Calculated properties

Q: What does r²SCAN give for tetragonal AgPbSeF (space group P4/nmm)?
A: The E(VB) − E(VB−1) is 0.52 eV.

Task: estimate the r²SCAN result for rhombohedral Ba9Sc2Si6O24 (space group R-3).
Answer: E(VB) − E(VB−1) 0.00 eV

Task: estimate the r2SCAN+rVV10 result for C10H22O2 (space group P21/c).
Answer: E(VB) − E(VB−1) 0.00 eV

Task: estimate the r²SCAN result for tetragonal BiZnO2F (space group P4mm).
Answer: E(VB) − E(VB−1) 1.43 eV

Task: estimate the r2SCAN+rVV10 result for monoclinic potassium silver yttrium chloride KAgYCl5 (space group C2/c).
Answer: E(VB) − E(VB−1) 0.00 eV

Q: What does r²SCAN give for triclinic Ba2PN3 (space group P-1)?
A: The E(VB) − E(VB−1) is 0.19 eV.

Task: estimate the r2SCAN+rVV10 result for orthorhombic rubidium calcium bromide RbCa2Br5 (space group Immm).
Answer: E(VB) − E(VB−1) 0.09 eV

Q: What does r2SCAN+rVV10 give for monoclinic Na2SrBr2Cl2 (space group C2/m)?
A: The E(VB) − E(VB−1) is 0.11 eV.

Q: What does r2SCAN+rVV10 give for Na2SrCdAs2 (space group Pmc21)?
A: The E(VB) − E(VB−1) is 0.05 eV.

Task: estimate the r2SCAN+rVV10 result for monoclinic Sc2Br2Cl (space group C2/m).
Answer: E(VB) − E(VB−1) 0.20 eV

Task: estimate the r2SCAN+rVV10 result for C12H24INaO6 (space group R-3).
Answer: E(VB) − E(VB−1) 0.00 eV

Q: What does r²SCAN give for ζ-V2O5 (space group C2/m)?
A: The E(VB) − E(VB−1) is 0.20 eV.